Calculated properties

Within r2SCAN+rVV10, the Mo (100)/ZrN (100) interface is found to have a work of separation of 5.62 J/m², a shortest film–substrate distance of 2.15 angstrom and a work function of Mo minus that of ZrN of 1.71 eV.
the Bi2Se3 (0001)/SnS (100) interface was studied in r2SCAN+rVV10, where its work of separation equals 0.303 J/m² and its shortest film–substrate distance equals 3.30 angstrom.
Within r2SCAN+rVV10, the Al (100)/MgSe2 (100) interface (remark: this method failed a lab check: work of separation) is found to have a work of separation of 1.32 J/m².
P-3m1 Mg3Nb6O11(10-10) on Cmce FeSi2(110) was studied in r2SCAN+rVV10, where its work of separation equals 2.17 J/m², its shortest film–substrate distance equals 1.74 angstrom and its potential step due to the interface dipole equals -1.21 eV.
Within r2SCAN+rVV10, P-6m2 MoP(10-11) on P21/c As2Se3(010) (remark: this method failed a lab check: work of separation) is found to have a work of separation of 1.20 J/m².
Within r2SCAN+rVV10, the ZrGe (010)/SrSb2O6 (10-11) interface (remark: this method failed a lab check: work of separation) is found to have a work of separation of 2.46 J/m².
Within r2SCAN+rVV10, the SrGd2O4 (001)/Ba2HfS4 (001) interface is found to have a work of separation of 0.78 J/m², a shortest film–substrate distance of 2.63 angstrom and a potential step due to the interface dipole of -0.07 eV.
Fm-3m HoN(100) on P63/mmc MoSe2(0001) was studied in r2SCAN+rVV10, where its work of separation equals 0.594 J/m², its shortest film–substrate distance equals 3.15 angstrom and its potential step due to the interface dipole equals -0.873 eV.
the Al (111)/YN (100) interface was studied in r2SCAN+rVV10 (remark: this method failed a lab check: work of separation), where its work of separation equals 1.41 J/m².
Within r2SCAN+rVV10, the Zr3O (10-11)/YMg (110) interface is found to have a work of separation of 2.38 J/m², a shortest film–substrate distance of 2.39 angstrom and a work function of Zr3O minus that of YMg of -0.50 eV.
the TiAl3 (001)/Mg3Sb2 (0001) interface was studied in r2SCAN+rVV10 (remark: this method failed a lab check: work of separation), where its work of separation equals 1.86 J/m².
the Ca2Sn (100)/PbSe (100) interface was studied in r2SCAN+rVV10, where its work of separation equals 0.95 J/m² and its shortest film–substrate distance equals 2.79 angstrom.